Calculated properties

Q: What does DFT-r2SCAN give for rhombohedral AgAu3Al4O8 (R-3m)?
A: The θD from elastic constants is 442.7 K.

Task: estimate the DFT-PBEsol result for tetragonal Ag2CuSn (P4/mmm).
Answer: θD from elastic constants 225.8 K

Q: What does DFT-PBEsol give for Ba2BiPO6 (Fm-3m)?
A: The θD from elastic constants is 433.7 K.

Task: estimate the DFT-HSE06 result for orthorhombic La3As2O (Immm).
Answer: θD from elastic constants 286.0 K